DFT results

SrO4 in P2/m / LDA / unit cell volume (5 atoms): 67.72 Å³
CaPd3As in Imma / r2SCAN / unit cell volume: 372.2 Å³ / number of formula units Z: 4
cubic Na3SbSe4 / r2SCAN+rVV10 / unit cell volume: 409.4 Å³ / number of atoms in the cell: 16
LuHCl2 in R3m / r2SCAN+rVV10 / unit cell volume (hexagonal axes): 220.4 Å³ / number of formula units Z: 3
Zn6SnSiNF in F-43m / PBEsol / unit cell volume (Z = 4): 608.7 Å³ / volume per atom: 15.22 Å³
ScInSb2Te6 in Imm2 / HISS (remark: doubtful: it relaxed to a cell whose proportions differ from the given one's by over 8%) / unit cell volume: 660.2 Å³ / number of formula units Z: 2
GaB4P4Sb in I-4 / rSCAN / unit cell volume: 285.8 Å³ / number of atoms in the cell: 20
In2AsPO6 in R3m / PBEsol / unit cell volume (hexagonal axes): 463.2 Å³ / number of formula units Z: 3
Hf2Ti3C5 in R-3m / r2SCAN / unit cell volume (hexagonal axes): 333.2 Å³ / number of formula units Z: 3 / volume per atom: 11.11 Å³
WMo2 in Fmmm / PBE / unit cell volume: 190.6 Å³ / number of atoms in the cell: 12
TlZnRhSe3 in R3m / r2SCAN / unit cell volume (hexagonal axes): 412.9 Å³ / number of formula units Z: 3
K2SrTaO4F in Cmcm / r2SCAN / unit cell volume (Z = 4): 689.4 Å³